r²SCAN predicts that RhGaGe in F-43m has a n(Rh 4d) per atom summed over filled states of 8.4, a Rh 4d-band center vs. EF (occupied states) of -2.84 eV, a n(Ga 4s) per atom summed over filled states of 1.1, a Ga 4s-band center vs. EF (occupied states) of -6.63 eV, a n(Ga 4p) per atom summed over filled states of 1.9 and a Ga 4p-band center vs. EF (occupied states) of -4.07 eV.